First-principles data

- FeSc2Al2O6N (P63mc): r2SCAN+U net moment per formula unit 0.00 μB
- Al5B8 (I4/mmm, no. 139): r2SCAN net moment per formula unit 0.00 μB
- K2NaSrCaY3Mn4O16 (P-1): r2SCAN (remark: the magnetic order is undecided) net moment per formula unit 12.00 μB
- BaAu2SnS4 (C222_1, no. 20): HSEsol net moment per formula unit 0.00 μB